Crystal; Space group; Case; Functional; Calculated energy gap [eV]
Ag2Au5Ge2; P-1; -; r²SCAN; 0.00
rhombohedral AlBAs2; R3m; -; HSE06; 1.17
Cs2SnF6; Fm-3m; -; r²SCAN; 6.78
Ta3FePt; Cmme; on the lattice of Ta3FeNi; HSE06; 0.00
tetragonal carbon dioxide; P42/mnm; -; DD-RSH-CAM; 11.97
orthorhombic ruthenium tetrabromide; Cmmm; -; r²SCAN+rVV10; 0.76
BaGd2O4; Pnma; -; HSE06; 4.68
trigonal Rb3Na2PuF9; P-3m1; -; HSE06; 3.86
trigonal NaAcOsO6; P312; -; HSE06; 2.21
Sr3Ca4Bi4; Immm; -; HSE06; 0.00
trigonal barium borophosphate; P3221; -; HSE06; 7.52
rhombohedral LaAu9Bi2; R-3m; -; HSE06; 0.00